| Formula | Space group | Functional | Result |
|---|---|---|---|
| KCrF₆ | R3̄ | r2SCAN+U | magnetic moment at the Cr site 0.87 Bohr magnetons |
| Lu2CuPo2O6(SO4)2 | P-1 | r2SCAN+U | magnetic moment at the Cu site 0.70 Bohr magnetons |
| KEuPd₄ | F4̄3m | DFT-r2SCAN | magnetic moment at the Eu site 6.78 Bohr magnetons; magnetic moment at the Pd site -0.06 Bohr magnetons |
| VFeNi2 | P4/mmm | DFT-r2SCAN | magnetic moment at the V site -1.56 Bohr magnetons; magnetic moment at the Fe site 2.54 Bohr magnetons; magnetic moment at the Ni site 0.16 Bohr magnetons |